Simulation summary

formula, space group, functional, lowest zone-center optical phonon frequency (negative if imaginary) [cm^-1]
tetragonal ordered PdAl0.5Ga0.5, "P4/mmm, #123", HSE12, 83.12